Simulation summary

compound, symmetry, theory, result
HgGaSbTe, Pmn21, DFT (r2SCAN), cell volume V (Z = 2) 254.9 Å³
trigonal CsRb2KS4, "P3m1, No. 156", r2SCAN+rVV10, cell volume V (8 atoms) 271.3 Å³
RbScZnBrCl5, P1, SevenNet-l3i5+D3(BJ) (machine-learned potential), cell volume V (Z = 1) 262.1 Å³; volume per atom 29.12 Å³
monoclinic Al2TiCl8, "C2/c, No. 15", r2SCAN+U+rVV10, cell volume V (44 atoms) 1127 Å³; volume per atom 25.61 Å³
hexagonal bismuth selenochloride, "P63mc, No. 186", rVV10, cell volume V 181.4 Å³; number of formula units Z 2; volume per atom 30.23 Å³
rhombohedral Pt3NiTe4, "R3m, No. 160", rev-vdW-DF2, cell volume V (hexagonal axes) 536.3 Å³; number of atoms in the cell 24; volume per atom 22.35 Å³
TaNbCN, R3m, DFT (PBE), "cell volume V (hexagonal axes, Z = 3) 133.2 Å³"
beta-gold monoselenide, -, r2SCAN+rVV10, cell volume V 188.2 Å³; number of formula units Z 4
trigonal divanadium carbide, "P-3m1, No. 164", DFT (PBEsol), cell volume V 31.70 Å³; number of atoms in the cell 3; volume per atom 10.57 Å³
orthorhombic PtSiSb, "Pbca, No. 61", DFT (r2SCAN), cell volume V 468.2 Å³; number of atoms in the cell 24; volume per atom 19.51 Å³
Cs3Cr2H3F6, R3m, r2SCAN+rVV10, cell volume V (hexagonal axes) 748.9 Å³; number of formula units Z 3; volume per atom 17.83 Å³
tetragonal Sc2RhPt, "P4/mmm, No. 123", r2SCAN-L, cell volume V (4 atoms) 69.34 Å³
Sr2Al2Se5, Ima2, DFT (PBEsol), cell volume V (36 atoms) 936.2 Å³
orthorhombic SrCaRu2P2, "Imma, No. 74", hybrid DFT (HSE06), cell volume V 550.6 Å³; number of formula units Z 4; volume per atom 22.94 Å³
orthorhombic Pb2RuTaO6, "Pmm2, No. 25", AM05, cell volume V 128.1 Å³; number of formula units Z 1; volume per atom 12.81 Å³
Rb5TeCl3, Cmcm, r2SCAN+rVV10, cell volume V (36 atoms) 1395 Å³